orthorhombic Sc6Ru3Ir2 (Immm, no. 71) was studied in r2SCAN, where its unit cell volume (Z = 2) equals 389.7 Å³.

hexagonal Ta2N (P-31m, no. 162) was studied in r2SCAN+rVV10, where its volume of the unit cell equals 118.8 Å³ and its number of atoms in the cell equals 9.

trigonal TaSn2Pt2Se10 (P-3m1, no. 164) was studied in r2SCAN+D3(BJ), where its volume of the unit cell equals 351.7 Å³ and its number of atoms in the cell equals 15.

Within r2SCAN, monoclinic Ta8Nb2Pt (C2/m, no. 12) is found to have a volume of the conventional unit cell (Z = 2) of 389.7 Å³ and a volume per atom of 17.71 Å³.

monoclinic (AsF5)15(COF4) (Cm, no. 8) was studied in rev-vdW-DF2, where its unit cell volume (Z = 2) equals 2915 Å³.

Within MACE-MPA-0 (machine-learned potential), monoclinic CoTi2S4 (C2/m, no. 12) is found to have a unit cell volume (Z = 2) of 222.8 Å³.

Within r2SCAN, triclinic Cu2ZrO4 (P-1, no. 2) is found to have a cell volume V of 89.18 Å³ and a number of formula units Z of 1.

tetragonal Fe2CoZn (P4/mmm, no. 123) was studied in r2SCAN, where its volume of the conventional unit cell equals 47.36 Å³, its number of atoms in the cell equals 4 and its volume per atom equals 11.84 Å³.

Ba3Sn2S7 (P21/c) was studied in r2SCAN+rVV10, where its conventional cell volume (48 atoms) equals 1381 Å³ and its volume per atom equals 28.77 Å³.

tetragonal RuO2 (P4_2/mnm, no. 136) was studied in SevenNet-0 (machine-learned potential), where its unit-cell volume equals 64.81 Å³, its number of formula units Z equals 2 and its volume per atom equals 10.80 Å³.

Within r2SCAN, TiWRu3Ni3 (P-4m2) is found to have a unit cell volume of 102.8 Å³ and a number of formula units Z of 1.

monoclinic BaZrAsPO8 (Cm, no. 8) was studied in vdW-DF3-opt1, where its conventional cell volume equals 366.9 Å³ and its number of atoms in the cell equals 24.

Within r2SCAN, tetragonal MgSe (P4/nmm, no. 129) is found to have a conventional cell volume of 99.52 Å³ and a number of formula units Z of 2.

Within MACE-MPA-0 (machine-learned potential), tetragonal Mn3AgN (P-4m2, no. 115) (remark: doubtful) is found to have a conventional cell volume (Z = 1) of 61.96 Å³.

trigonal TaWS3Se (P3m1, no. 156) was studied in rVV10, where its conventional cell volume equals 239.9 Å³ and its number of atoms in the cell equals 12.

monoclinic BaCaMn4Bi4 (Pm, no. 6) was studied in r2SCAN (remark: not the ground state), where its volume of the conventional unit cell equals 280.8 Å³ and its number of formula units Z equals 1.